Simulation summary

Crystal  Symmetry  Case  Method  Remark  Result
chalcopyrite GaAs0.5P0.5  -  point defect As_i  r2SCAN with HSE06 band edges  -  number of unpaired spins in charge state +1 0.00; number of unpaired spins in charge state 0 1; number of unpaired spins in charge state -1 0.00
CuAu-ordered Ga0.5Al0.5N  -  point defect N_Al  r2SCAN with HSE06 band edges  -  number of unpaired spins in charge state +2 0.00; number of unpaired spins in charge state +1 1; number of unpaired spins in charge state 0 0.00; number of unpaired spins in charge state -1 1; number of unpaired spins in charge state -2 0.00
MgBeSn2As4  I-4  vanadium dopant on a Sn site, site 2d at 0 0.5 0.75  r2SCAN+rVV10 with HSE06 band edges  -  number of unpaired spins in charge state +1 0.00; number of unpaired spins in charge state 0 1; number of unpaired spins in charge state -1 2
La3SbO3  C2/m  F on O's site, site 4i at 0.31 0 0.59  r2SCAN with HSE06 band edges  -  number of unpaired spins in charge state +1 0.00; number of unpaired spins in charge state 0 1; number of unpaired spins in charge state -1 0.00
YWN3  C2/c  point defect V_N, site 8f at 0.13 0.24 0.15  r2SCAN with HSE06 band edges  further charges may be stable  number of unpaired spins in charge state +2 1; number of unpaired spins in charge state +1 0.00; number of unpaired spins in charge state 0 1
ordered In0.5Al0.5N  Pna21  point defect Mg_Al  r2SCAN with HSE06 band edges  further charges may be stable  number of unpaired spins in charge state 0 1; number of unpaired spins in charge state -1 0.00
CuMg2GaS4  I-42m  point defect Mg_Cu  r2SCAN with HSE06 band edges  -  number of unpaired spins in charge state +1 0.00; number of unpaired spins in charge state 0 1; number of unpaired spins in charge state -1 0.00
wurtzite-derived magnesium germanium nitride  -  point defect Al_Ge  r2SCAN with HSE06 band edges  further charges may be stable  number of unpaired spins in charge state 0 1; number of unpaired spins in charge state -1 0.00
RhSbS3  Pnma  Sn on Sb's site  r2SCAN with HSE06 band edges  further charges may be stable  number of unpaired spins in charge state 0 1; number of unpaired spins in charge state -1 0.00
tetragonal scheelite BiVO4  I41/a  O vacancy  r2SCAN with HSE06 band edges  further charges may be stable  number of unpaired spins in charge state +2 0.00; number of unpaired spins in charge state +1 1
SrPTe3  P21/c  point defect C_P  r2SCAN+rVV10 with HSE06 band edges  -  number of unpaired spins in charge state 0 1; number of unpaired spins in charge state -1 0.00
Cu10Te4S13  Cm  point defect Nb_Te, site 2a at 0.7 0 0.47  r2SCAN with HSE06 band edges  further charges may be stable  number of unpaired spins in charge state +1 0.00; number of unpaired spins in charge state 0 1